{"compound": "C9H13ClN2O2", "space_group": "P-1", "method": "r²SCAN+SOC", "valence-band spin splitting [meV]": 0.00, "VB spin-splitting coefficient α [eV Å]": 0.00, "conduction-electron spin splitting [meV]": 0.00, "spin-splitting parameter α of the conduction band [eV Å]": 0.00}